Calculated properties

1. Al8P5As3 (space group #38): GGA-PBEsol cell volume V 682.2 Å³, number of formula units Z 2
2. CaIrO4 (space group #4): r²SCAN cell volume V (12 atoms) 146.8 Å³, volume per atom 12.23 Å³
3. InCu3O2 (space group #67): SevenNet-0 (machine-learned potential) cell volume V (24 atoms) 372.8 Å³
4. Au2CuSn3 (space group #63): PET-OMAD-S (machine-learned potential) cell volume V (24 atoms) 508.0 Å³
5. Pt4Si (space group #129): r²SCAN cell volume V (Z = 2) 153.8 Å³
6. Sc3CNCl2 (space group #160): r2SCAN+rVV10 cell volume V (hexagonal axes, 21 atoms) 334.9 Å³
7. chalcopyrite CuAlSe2: MACE-MPA-0 (machine-learned potential) cell volume V 356.4 Å³, number of formula units Z 4
8. InGa7As8 (space group #160): r²SCAN cell volume V (hexagonal axes) 1125 Å³, number of formula units Z 3, volume per atom 23.45 Å³